First-principles data

Compound	Symmetry	Method	Bulk modulus [GPa]
monoclinic H3 Li1 Mg1	#12	r²SCAN	30
monoclinic As3 K5 Sn1	#14	r2SCAN+rVV10	20
orthorhombic Hf1 P1 V2	#63	PET-OMat-S (machine-learned potential)	168
tetragonal Ag1 Li1 O1	#139	r²SCAN	73
HfRuSi	P-62m	r²SCAN	214
HfNiCuAl	P-3m1	r²SCAN	156
CaMgAg2Au3	C2	r²SCAN	89
rhombohedral Ir3 La2 Sn1	#166	r²SCAN	147
hexagonal Al1 Fe1 In2 O6	#187	r2SCAN+U	197
A15 Cr3Si	-	r²SCAN	147
rhombohedral Hf1 N2 Sc2	#166	r²SCAN	143
monoclinic K3 Mn1 O3	#14	r²SCAN	43